- K3ScU2Se6 (C2/m): r2SCAN+rVV10 hole effective density of states (Nv) at room temperature 3.7e+20 per cm³, ΔE to next VB (same spin) 0.00 eV, absolute VBM↑–VBM↓ separation 2.10 eV
- Y2ZnGa2 (C2/m, no. 12): DFT-r2SCAN B_0 77 GPa
- Rh2PtZn4 (I4/mmm, no. 139): DFT-r2SCAN intensity reflection coefficient at 450 nm 58 %, intensity reflection coefficient at 550 nm 64 %, intensity reflection coefficient at 633 nm 60 %, intensity reflection coefficient at 650 nm 59 %
- BaZn2F6 (P-31m, no. 162): DFT-r2SCAN ε_∞ 2.21, ionic dielectric constant ε_ion 6.64, n 1.49, optical anisotropy Δn 0.007, sub-bandgap reflectance 0.038, electronic polarizability α_e 9.56 Å³ per formula unit
- BaSrMgAsP (Cmc2_1, no. 36): r2SCAN+rVV10 RMS atomic displacement (Ba, a axis, 298 K) 0.101 angstrom, Ba rms displacement from equilibrium along b, ⟨u_b²⟩^(1/2), at 298 K 0.102 angstrom, rms vibrational amplitude of barium in the c direction at 298 K 0.124 angstrom, RMS atomic displacement (Sr, a axis, 298 K) 0.094 angstrom, Sr rms displacement from equilibrium along b, ⟨u_b²⟩^(1/2), at 298 K 0.112 angstrom, rms vibrational amplitude of strontium in the c direction at 298 K 0.092 angstrom
- Y2CuZn3 (Pmm2, no. 25): DFT-r2SCAN bulk resistivity times mean free path along the axis where the product is largest 15.0 ×10⁻¹⁶ Ω m²
- ordered GeTe0.5Se0.5 (Pm, no. 6): HSE06 + SOC intrinsic thermopower at room temperature 43 μV K⁻¹, intrinsic thermopower at 600 K 43 μV K⁻¹, intrinsic thermopower at 900 K 56 μV K⁻¹
- U3Cu2Sb3 (P63/mmc), 121Sb Mössbauer spectrum: DFT-r2SCAN average Mössbauer isomer shift (IS) referenced to InSb 1.73 mm/s
- RuOF2 (Immm): DFT-HSE06 calculated band gap of the monolayer 2.29 eV
- K4NdAc3S8 (R-3m, no. 166): r2SCAN+rVV10 m_e* in the ab plane 0.64 m0, c-axis electron effective mass 0.79 m0
- SrCuTeF (P4/nmm, no. 129), -1.2% uniaxial strain along [100]: r2SCAN+SOC cell volume per atom 20.6 Å3/atom
- CaInN (P4/nmm, no. 129), neutral Vac_Ca, 24-atom cell: mBEEF density of electronic states g(E) within roughly 0.4 eV on either side of the Fermi level 0.260 states/eV per atom
- Cs3Zn2PaO6 (P-3m1, no. 164): DFT-r2SCAN energy above the hull (EAH) 4 meV/atom, E_coh 4.61 eV per atom, crystal density 5.48 g/cm³, energy of formation including the spin-orbit interaction -2.254 eV per atom
- Ba5CrN5 (C2/m), (110) surface, ending in N over Ba and Ba: r2SCAN+rVV10 work function Φ 2.16 eV
- Li3Ni(BO3)2 (P-1, no. 2): r2SCAN+U energy above the hull (EAH) 79 meV/atom, crystal density 2.80 g/cm³
- Ag2Hg7P8I6 (C2/m, no. 12): r2SCAN+rVV10 formation energy -0.22 eV per atom